orthorhombic Li2GeOS2 [Cmc2_1] was studied in DFT (r2SCAN), where its density equals 2.72 g cm⁻³, its energy above the lowest-energy combination of other phases equals 35 meV/atom and its E_coh per atom equals 3.99 eV per atom.
Within DFT (r2SCAN), Au2AgSb [P4/mmm] is found to have a density of 13.34 g cm⁻³, an avg. NN distance rNN of 2.989 Å, an a of 4.354 Å, a c-axis length of 4.095 Å and a ⟨dNN⟩ (Au site, 8-fold coordination) of 2.989 Å.
Within a learned potential, amorphous 64SiO2·36SrO is found to have a density of 3.166 g cm⁻³, a number density of 66.440 atoms/nm³ and an average cation coordination number of 4.987.
Within r2SCAN+U, monoclinic FeO [C2/c] is found to have a density of 5.67 g cm⁻³ and an energy above the lowest-energy combination of other phases of 92 meV/atom. Measurements on FeO (Fm-3m) find a density of 5900 kg/m³ (293 K).
Within DFT-PBEsol, orthorhombic La3SbSe2 [Immm] is found to have a density of 6.56 g cm⁻³, an energy above the lowest-energy combination of other phases of 10 meV/atom and a density of states at the Fermi level of 0.51 per eV per atom.
Within DFT (r2SCAN), orthorhombic Hf3BN2 [Cmcm] is found to have a density of 13.23 g cm⁻³, an energy above the lowest-energy combination of other phases of 48 meV/atom, an E_coh per atom of 7.34 eV per atom and a density of states at the Fermi level of 0.28 per eV per atom.
orthorhombic BaSrMgSb2 [Cmc2_1] was studied in r2SCAN+rVV10, where its density equals 4.62 g cm⁻³, its energy above the lowest-energy combination of other phases equals -24 meV/atom and its E_coh per atom equals 3.47 eV per atom.
Within r2SCAN+rVV10, rhombohedral Ca3Mg2Ni13 [R-3m] is found to have a density of 6.32 g cm⁻³, an energy above the lowest-energy combination of other phases of 19 meV/atom, an E_coh per atom of 4.22 eV per atom and a density of states at the Fermi level of 0.71 per eV per atom.